Calculations on triclinic V2AgO6 (P-1, triclinic) (at 4 GPa) with GGA-PBEsol yield a longest distance from O to its first shell of neighbours of 2.034 Å and a change in volume of -17.13 %.